compound, symmetry, system, theory, remark, result
NiAs-type AuSn, -, +3% biaxial strain parallel to (11-20), DFT-PBEsol, doubtful, E_strain 10.43 meV atom⁻¹
RbAu3Se2, P-3m1, "+3.6% biaxial strain in the (0001) plane, other dimensions held", PET-OMat-S (machine-learned potential), -, E_strain 4.586 meV atom⁻¹; avg. in-plane stress (+ = tension) 0.555 GPa
Mo, Im-3m, +1.5% shear strain between [110] and [001], spline MEAM (force field), -, E_strain 1.071 meV atom⁻¹; shearing stress (τ) 1.444 GPa
Ge3Si7, R3m, +1.6% biaxial strain parallel to (010), DFT-PBEsol, -, E_strain 6.270 meV atom⁻¹; avg. in-plane stress (+ = tension) 2.968 GPa
zinc-blende ZnS, F-43m, "under uniaxial strain of -2.4% in the [111] direction, other dimensions fixed", DFT-PBEsol, -, E_strain 5.704 meV atom⁻¹; uniaxial stress σ (positive in tension) -3.579 GPa
HZO, Pc, -0.5% [001] uniaxial strain, PET-MAD-S 1.6 (machine-learned potential), -, E_strain 0.263 meV atom⁻¹; uniaxial stress σ (positive in tension) -1.539 GPa
SnSi7C8, P3m1, "+1.6% biaxial strain in the (0001) plane, other dimensions held", DFT-r2SCAN, -, E_strain 9.547 meV atom⁻¹; avg. in-plane stress (+ = tension) 8.512 GPa
B2NAs, P-4m2, -3% uniaxial strain along [110], revPBE, -, E_strain 9.015 meV atom⁻¹; uniaxial stress σ (positive in tension) -9.825 GPa
zinc-blende gallium(III) arsenide, -, "under uniaxial strain of -1.5% in the [110] direction, other dimensions fixed", DFT-PBEsol, -, E_strain 2.445 meV atom⁻¹
AlBNP, P3m1, +2.4% biaxial strain in the (0001) plane, PW91, -, E_strain 16.58 meV atom⁻¹; avg. in-plane stress (+ = tension) 8.950 GPa
fluorite-type CoSi2, Fm-3m, "+2% uniaxial strain along [110], other dimensions held", PET-MAD-S 1.6 (machine-learned potential), -, E_strain 4.005 meV atom⁻¹; uniaxial stress σ (positive in tension) 5.147 GPa
B2 YZn, -, "under uniaxial strain of +3% in the [001] direction, other dimensions fixed", MACE-MPA-0 (machine-learned potential), -, E_strain 5.217 meV atom⁻¹; uniaxial stress σ (positive in tension) 2.340 GPa
gamma-TiCu, -, -2.4% biaxial strain parallel to (110), EAM (force field), -, E_strain 12.64 meV atom⁻¹; avg. in-plane stress (+ = tension) -6.046 GPa
B3 beryllium telluride, -, "under uniaxial strain of +2% in the [111] direction, other dimensions fixed", CHGNet 0.3.0 (machine-learned potential), -, E_strain 3.083 meV atom⁻¹; uniaxial stress σ (positive in tension) 2.175 GPa
SnGe3Te4, Pm, +3% biaxial (001) strain at constant perpendicular cell length, DFT (LDA), -, E_strain 12.33 meV atom⁻¹; avg. in-plane stress (+ = tension) 2.337 GPa
lithium calcium germanate, I-42m, +4.5% biaxial (001) strain at constant perpendicular cell length, PBEsol+D3, -, E_strain 31.64 meV atom⁻¹; avg. in-plane stress (+ = tension) 9.183 GPa
CaMg2N2, P-3m1, -0.8% biaxial strain in the (0001) plane, PET-OMat-S+D3(BJ) (machine-learned potential), -, E_strain 1.330 meV atom⁻¹; avg. in-plane stress (+ = tension) -2.111 GPa
zinc-blende gallium antimonide, -, +2.25% [111] uniaxial strain, PET-MAD-S 1.6 (machine-learned potential), -, E_strain 3.971 meV atom⁻¹; uniaxial stress σ (positive in tension) 1.969 GPa
lithium aluminum disulfide, P3m1, +3% biaxial strain parallel to (0001), WC, -, E_strain 10.58 meV atom⁻¹; avg. in-plane stress (+ = tension) 2.927 GPa
zinc-blende aluminum arsenide, -, +0.75% biaxial strain parallel to (110), DFT-PBE, -, E_strain 1.138 meV atom⁻¹; avg. in-plane stress (+ = tension) 1.060 GPa
CdHgS2, R3m, +2.4% biaxial (0001) strain at constant perpendicular cell length, Stillinger-Weber (force field), -, E_strain 13.41 meV atom⁻¹; avg. in-plane stress (+ = tension) 3.419 GPa
Ba3ZrTi2O9, Cmmm, "under uniaxial strain of +3% in the [100] direction, other dimensions fixed", rigid-ion Morse (force field), -, E_strain 10.90 meV atom⁻¹; uniaxial stress σ (positive in tension) 8.355 GPa
B2 LuAu, -, +1.5% biaxial strain parallel to (001), DFT-PBEsol, doubtful, E_strain 5.184 meV atom⁻¹
alpha-rhombohedral boron, -, -0.8% biaxial strain parallel to (10-10), PET-OMAD-S (machine-learned potential), -, E_strain 1.612 meV atom⁻¹; avg. in-plane stress (+ = tension) -4.535 GPa